DFT (r2SCAN) run on Gd2ZrO5 [Cmcm] finished: heat capacity at constant volume (50 K) = 28.8 J/(mol K), heat capacity at constant volume (100 K) = 72.8 J/(mol K), heat capacity at constant volume (200 K) = 132.0 J/(mol K), heat capacity at constant volume (298 K) = 160.8 J/(mol K), heat capacity at constant volume (600 K) = 188.0 J/(mol K), heat capacity at constant volume (1000 K) = 195.2 J/(mol K)
DFT (r2SCAN) run on RaAl4S7 [Pmn2_1] finished: vibrational entropy at 50 K = 41 J/(mol K), vibrational entropy at 100 K = 110 J/(mol K), vibrational entropy at 200 K = 233 J/(mol K), vibrational entropy at 298 K = 328 J/(mol K), vibrational entropy at 600 K = 520 J/(mol K), vibrational entropy at 1000 K = 668 J/(mol K)
r²SCAN+rVV10, harmonic, at constant volume run on AlAs, element: Al finished: r2SCAN harmonic phonon heat capacity at 298 K = 43.8 J/(mol K); vs experiment: heat capacity = 46 J/(mol K) (single crystal)
DFT (r2SCAN) run on Y8CuGe5 [I-4] finished: E_hull = 61 meV/atom, cohesion energy = 4.85 eV atom⁻¹, electronic density of states at the Fermi level N(E_F) = 0.43 per eV per atom, bare linear specific-heat coefficient γ_b = 14.1 mJ/(mol K²), ρ_calc = 5.50 g/cm3
PBEsol+DMFT run on Ta3Ni4 [I4/mmm], ε = +2% along [100], all other strain components zero finished: Sommerfeld coefficient γ = 9.674 mJ/(mol K²)
DFT (r2SCAN) run on FeCo6Ga5 [Cmmm] finished: E_hull = 20 meV/atom, cohesion energy = 4.12 eV atom⁻¹, electronic density of states at the Fermi level N(E_F) = 0.31 per eV per atom, bare linear specific-heat coefficient γ_b = 8.9 mJ/(mol K²), ρ_calc = 9.01 g/cm3
r²SCAN+rVV10, harmonic, at constant volume run on Ti2O(PO4)2·2H2O [P-1] finished: r2SCAN harmonic phonon heat capacity at 298 K = 279 J/(mol K)
DFT (r2SCAN) run on MoIr2Zn [P4/mmm] finished: E_hull = 6 meV/atom, cohesion energy = 5.67 eV atom⁻¹, electronic density of states at the Fermi level N(E_F) = 0.48 per eV per atom, bare linear specific-heat coefficient γ_b = 4.56 mJ/(mol K²), ρ_calc = 15.94 g/cm3, formation energy with SOC = -0.318 eV atom⁻¹
DFT (r2SCAN) run on Sc3RhIn2Al3 [P-62m] finished: E_hull = 37 meV/atom, cohesion energy = 4.36 eV atom⁻¹, electronic density of states at the Fermi level N(E_F) = 0.29 per eV per atom, bare linear specific-heat coefficient γ_b = 6.12 mJ/(mol K²), ρ_calc = 5.21 g/cm3
DFT-PBEsol run on scheelite-type CaMoO4 [I4_1/a] finished: isotropically averaged linear thermal expansion coefficient (TEC) at 300 K = 12.43 ppm/°C, thermodynamic Grüneisen parameter γ_th at 300 K = 1.244, molar heat capacity at constant pressure and 300 K = 115.08 J/(mol K), S_298.15 = 123.06 J/(mol K); vs experiment: linear thermal expansion coefficient = 15.9 10⁻⁶/K (scheelite, polycrystal, 298 to 1123 K, dilatometry), Grüneisen parameter = 0.884 (293 K, Hill average from single-crystal elastic constants), heat capacity = 117.2 J/(mol K) (298 K), standard entropy = 29.3 cal/(mol K) (298 K)
DFT (r2SCAN) run on TiIr2Zn [P4/mmm] finished: E_hull = 39 meV/atom, cohesion energy = 5.86 eV atom⁻¹, electronic density of states at the Fermi level N(E_F) = 0.34 per eV per atom, bare linear specific-heat coefficient γ_b = 3.20 mJ/(mol K²), ρ_calc = 14.6 g/cm3, formation energy with SOC = -0.744 eV atom⁻¹
DFT-PBEsol run on ZrRuAl2 [F-43m] finished: lowest zone-center optical phonon frequency (negative if imaginary) = 161.1 cm⁻¹, isotropically averaged linear thermal expansion coefficient (TEC) at 300 K = 9.961 ppm/°C, thermodynamic Grüneisen parameter γ_th at 300 K = 1.999, molar heat capacity at constant pressure and 300 K = 91.44 J/(mol K), S_298.15 = 109.60 J/(mol K)
r²SCAN+rVV10 run on C2H13B11KNO [C2/m] finished: heat capacity at constant volume (50 K) = 49 J/(mol K), heat capacity at constant volume (100 K) = 84 J/(mol K), heat capacity at constant volume (200 K) = 162 J/(mol K), heat capacity at constant volume (298 K) = 267 J/(mol K), heat capacity at constant volume (600 K) = 476 J/(mol K), heat capacity at constant volume (1000 K) = 589 J/(mol K)
DFT (r2SCAN) run on SrAu6Zn [P4/mmm] finished: E_hull = 75 meV/atom, cohesion energy = 3.32 eV atom⁻¹, electronic density of states at the Fermi level N(E_F) = 0.36 per eV per atom, bare linear specific-heat coefficient γ_b = 6.88 mJ/(mol K²), ρ_calc = 13.34 g/cm3, formation energy with SOC = -0.343 eV atom⁻¹
r²SCAN, harmonic run on monoclinic Y2O3 [C2/m] finished: upper-to-lower edge frequency ratio of the lowest phonon band gap (r2SCAN, 1 if no gap) = 1, vibrational zero-point energy at the r²SCAN level = 58.5 meV/atom, S_vib(298 K, r2SCAN) = 104.0 J/(mol K); vs experiment: Y2O3 (Ia-3): standard entropy = 99.08 J/(mol K) (298 K)
DFT (r2SCAN) run on YAu2In2 [Pmmn] finished: E_hull = 34 meV/atom, cohesion energy = 3.78 eV atom⁻¹, electronic density of states at the Fermi level N(E_F) = 0.24 per eV per atom, bare linear specific-heat coefficient γ_b = 2.85 mJ/(mol K²), ρ_calc = 10.16 g/cm3, formation energy with SOC = -0.647 eV atom⁻¹
DFT (r2SCAN) run on Cu13Au2 [P-1] finished: E_hull = 21 meV/atom, cohesion energy = 3.83 eV atom⁻¹, electronic density of states at the Fermi level N(E_F) = 0.28 per eV per atom, bare linear specific-heat coefficient γ_b = 9.8 mJ/(mol K²), ρ_calc = 10.94 g/cm3, formation energy with SOC = -0.008 eV atom⁻¹
DFT (r2SCAN) run on BaZnTe2O7 [Ama2] finished: heat capacity at constant volume (50 K) = 44 J/(mol K), heat capacity at constant volume (100 K) = 100 J/(mol K), heat capacity at constant volume (200 K) = 174 J/(mol K), heat capacity at constant volume (298 K) = 213 J/(mol K), heat capacity at constant volume (600 K) = 255 J/(mol K), heat capacity at constant volume (1000 K) = 267 J/(mol K)
DFT (r2SCAN) run on Nb3B2S [P6_3/mmc] finished: E_hull = 87 meV/atom, cohesion energy = 6.65 eV atom⁻¹, electronic density of states at the Fermi level N(E_F) = 0.35 per eV per atom, bare linear specific-heat coefficient γ_b = 4.98 mJ/(mol K²), ρ_calc = 6.80 g/cm3
PBEsol+DMFT run on Cr2TaWN4 [P3] finished: Sommerfeld coefficient γ = 31.192 mJ/(mol K²)
PBEsol+DMFT run on RuSn [Pm-3m] finished: Sommerfeld coefficient γ = 0.992 mJ/(mol K²)
DFT (r2SCAN) run on Sc2C [P-3m1] finished: vibrational entropy at 50 K = 2.4 J/(mol K), vibrational entropy at 100 K = 12.6 J/(mol K), vibrational entropy at 200 K = 39.6 J/(mol K), vibrational entropy at 298 K = 62.1 J/(mol K), vibrational entropy at 600 K = 109.2 J/(mol K), vibrational entropy at 1000 K = 146.4 J/(mol K)
DFT (r2SCAN) run on EuPd(IO3)4 [P1] finished: E_hull = 45 meV/atom, cohesion energy = 3.24 eV atom⁻¹, electronic density of states at the Fermi level N(E_F) = 0.41 per eV per atom, bare linear specific-heat coefficient γ_b = 17.6 mJ/(mol K²), ρ_calc = 5.53 g/cm3
r²SCAN+rVV10 run on glassy As33Se67 (remark: a learned potential made the glass) finished: phonon entropy S_ph (T = 300 K) = 5.12 k_B per atom, phonon zero-point energy = 25.7 meV/atom